Simulation summary

Q: What does OFR2 give for Hf2Ti2CN3 in Pmmm, orthorhombic?
A: The average volume per atom is 10.7 Å³/atom.

Task: estimate the r²SCAN result for Nd3UO6Cl3 in P63/m, hexagonal (600 K).
Answer: median velocity of phonons carrying heat along the worst-conducting direction 1.5 km s⁻¹ and median τ of heat-carrying phonons along the direction of lowest κ 3.0 ps

Q: What does r²SCAN give for wurtzite AlP in P63mc (at 300 K)?
A: The 100 × F_cubic/F_harmonic at classical thermal displacements is 16, the 100 × τ_4ph⁻¹/τ_total⁻¹ for heat-carrying modes is 9 and the percentage of lattice thermal conductivity from wave-like tunnelling is 0.00.

Q: What does HSE give for Ra2ScO3Cl in P4/nmm?
A: The calculated Eg (direct) is 5.25 eV, the calculated fundamental gap including spin–orbit effects is 5.02 eV and the calculated minimum vertical band gap in the presence of SOC is 5.17 eV.